When KN₃ in No. 166 is calculated with optB88-vdW, the unit cell volume (hexagonal axes, 12 atoms) is 236.8 Å³.